Simulation summary

r2SCAN+rVV10 run on Fm-3m NbN(100) on P3m1 CuScS2(11-20) (remark: this method failed a lab check: work of separation) finished: work of separation = 1.41 J/m²